formula; space group; theory; result
Ir2ZnZr; I4/mmm; r²SCAN; "unit-cell volume 125.2 Å³; number of atoms in the cell 8"
V2FeAgO7; P-1; r²SCAN+U; "unit cell volume 283.6 Å³; number of formula units Z 2"
Cd5Mg2STe6; R3m; B3LYP+SOC; unit cell volume (hexagonal axes, Z = 3) 1461 Å³
PbHg6Al8Te20; C2; r²SCAN+rVV10; cell volume (70 atoms) 2348 Å³
nickeline (NiAs); P63/mmc; PET-OMat-S (machine-learned potential); "volume of the unit cell 57.48 Å³; number of formula units Z 2; volume per atom 14.37 Å³"
primitive tetragonal Rh4HoB4; -; r²SCAN; "volume of the conventional unit cell (18 atoms) 208.1 Å³; volume per atom 11.56 Å³"
Cu2SnO5; P2; r²SCAN+rVV10; "unit cell volume (Z = 10) 844.0 Å³; volume per atom 10.55 Å³"
In4P2AsSb; P3m1; vdW-DF2; "conventional cell volume 258.1 Å³; number of formula units Z 1"
Zr3Ge3N8; R3; GGA-PBEsol; unit cell volume (hexagonal axes, 42 atoms) 524.3 Å³
ZnPdLaSi2; I-4m2; HSE06; "unit cell volume 181.8 Å³; number of formula units Z 2"
ScFe6Ge6; P6/mmm; PET-OMat-S (machine-learned potential); "volume of the unit cell 179.2 Å³; number of atoms in the cell 13; volume per atom 13.79 Å³"
ZnPb3S2Se2; R3m; GGA-PBEsol; unit-cell volume (hexagonal axes, 24 atoms) 584.0 Å³